crystal	symmetry	theory	result
Sn4GeTe5	I4	r2SCAN	volume of the conventional unit cell 633.2 Å³; number of formula units Z 2; volume per atom 31.66 Å³
TiWN	Cm	LDA	unit cell volume 209.9 Å³; number of formula units Z 6; volume per atom 11.66 Å³
CdHg4Te5	I-4m2	r2SCAN	unit-cell volume (20 atoms) 709.7 Å³
BaSiO3	P-1	r2SCAN	volume of the conventional unit cell 486.9 Å³; number of atoms in the cell 30
Sr7Cu16ZnO24	Pm	r2SCAN+U	unit cell volume 625.9 Å³; number of atoms in the cell 48
perovskite SrCeO3	-	r2SCAN	volume of the conventional unit cell 318.8 Å³; number of atoms in the cell 20; volume per atom 15.94 Å³
TiRh	P4/mmm	PET-OMAD-S (machine-learned potential)	volume of the unit cell 28.80 Å³; number of atoms in the cell 2
wurtzite InP	P63mc	GFN1-xTB (tight binding)	unit cell volume (4 atoms) 106.8 Å³; volume per atom 26.70 Å³